First-principles data

monoclinic InGaSSe (space group Cm) (ε_biax = -2.25% in the (001) plane) was studied in r2SCAN+D4, where its calculated direct gap Eg,dir equals 2.112 eV.